| formula | space group | functional | remark | result |
|---|---|---|---|---|
| hexagonal Ti$_6$BAs$_2$ | P$\bar{6}$2m | r²SCAN | metallic, and in good metals electrons carry most of the heat | Pugh's ductility index (B/G) 1.49; v$_l$ 7.28 km s⁻¹; transverse acoustic velocity 4.33 km s⁻¹; average sound velocity 4.80 km s⁻¹; characteristic Debye temperature Θ 582 K; κ$_L$,min 1.5 W m-1 K-1 |
| Mg7Si2O8(OH)6 | P63 | r²SCAN | - | conduction-band effective mass 0.43 mₑ |